First-principles data

Nb$_3$C$_2$ in Fddd, #70 by r²SCAN => net magnetic moment μ 0.00 μ_B/atom
GeSiB$_7$As$_7$ in Pmm2, #25 by HSE => net magnetic moment μ 0.00 μ_B/atom
Pb$_3$Yb$_4$O$_{12}$ in P$\bar{1}$, #2 by r²SCAN => net magnetic moment μ 0.00 μ_B/atom
Rb$_2$VBr$_5$ in I4mm, #107, -0.8% uniaxial strain along [001] by r²SCAN => net magnetic moment μ 0.25 μ_B/atom